With r²SCAN+rVV10, we obtain for BiPd$_3$Te$_2$ (No. 194) a unit cell volume (Z = 2) of 261.2 Å³ and a volume per atom of 21.77 Å³. Calculations on Hf$_4$Ta$_2$Nb$_2$SiGe$_3$ (No. 5) with PET-OMat-S (machine-learned potential) yield a unit cell volume of 439.8 Å³, a number of atoms in the cell of 24 and a volume per atom of 18.33 Å³. With DFT (PBEsol), we obtain for ScPd$_6$Ge$_2$ (No. 189) a unit cell volume (Z = 1) of 135.6 Å³. Calculations on BaPtZn$_2$P (No. 107) with DFT (r2SCAN) yield a unit cell volume (10 atoms) of 203.7 Å³. Calculations on CaNiPb (No. 62) with DFT (r2SCAN) yield a unit cell volume (12 atoms) of 262.4 Å³. Calculations on Ta$_2$MnCuPt$_{12}$ (No. 139) with PET-OMat-S (machine-learned potential) yield a unit cell volume of 495.2 Å³, a number of atoms in the cell of 32 and a volume per atom of 15.47 Å³. Calculations on AgZn$_2$AlS$_4$ (No. 121) with DFT (r2SCAN) yield a unit cell volume (Z = 2) of 326.1 Å³ and a volume per atom of 20.38 Å³. With r²SCAN+rVV10, we obtain for AlNbCl8 (P41) a unit cell volume (40 atoms) of 1182 Å³. With rVV10, we obtain for 1T-SnSe$_2$ (remark: doubtful: it relaxed to a cell whose proportions differ from the given one's by over 8%) a unit cell volume of 81.06 Å³ and a number of atoms in the cell of 3. With r²SCAN+rVV10, we obtain for 1T-PdSe$_2$ (No. 164) a unit cell volume (3 atoms) of 59.69 Å³. Calculations on Ba$_8$Bi$_4$OF$_2$ (No. 139) with r²SCAN+rVV10 yield a unit cell volume of 1048 Å³ and a number of formula units Z of 2. With TM, we obtain for Fr$_2$WOCl$_5$ (No. 107) a unit cell volume (Z = 2) of 528.0 Å³ and a volume per atom of 29.33 Å³. With DFT (r2SCAN), we obtain for Lu3ScV4Ge4 (P4mm) a unit cell volume (Z = 1) of 226.3 Å³. Calculations on ScPt$_5$Si (No. 123) with PET-OMat-S (machine-learned potential) yield a unit cell volume of 111.8 Å³ and a number of formula units Z of 1. With DFT (r2SCAN), we obtain for AgSn (Cmcm) a unit cell volume of 177.1 Å³, a number of atoms in the cell of 8 and a volume per atom of 22.13 Å³. With DFT (PBEsol), we obtain for K$_4$AlTaCl$_{12}$ (No. 166) a unit cell volume (hexagonal axes) of 1455 Å³, a number of formula units Z of 3 and a volume per atom of 26.94 Å³. With DFT (PBE), we obtain for SnPb$_3$SeS$_3$ (No. 221) a unit cell volume of 218.7 Å³ and a number of formula units Z of 1. With PET-OMat-S (machine-learned potential), we obtain for seifertite (SiO$_2$) a unit cell volume (Z = 4) of 94.68 Å³ and a volume per atom of 7.890 Å³. Calculations on Ge$_3$C$_2$ (No. 44) with DFT (PBEsol) yield a unit cell volume (Z = 4) of 273.3 Å³ and a volume per atom of 13.67 Å³. Calculations on marcasite-type RuN$_2$ with HSEsol yield a unit cell volume of 51.71 Å³ and a number of formula units Z of 2. Calculations on LiYbSn (P-6m2) with DFT (r2SCAN) yield a unit cell volume (9 atoms) of 215.9 Å³. With r²SCAN+rVV10, we obtain for LiThSb$_2$ (No. 129) a unit cell volume of 205.0 Å³ and a number of formula units Z of 2. With DFT (LDA), we obtain for rock-salt YSe (No. 225) a unit cell volume of 178.7 Å³ and a number of atoms in the cell of 8. Calculations on Mg3TiNi2 (Fd-3m) with DFT (r2SCAN) yield a unit cell volume of 1546 Å³, a number of formula units Z of 16 and a volume per atom of 16.10 Å³.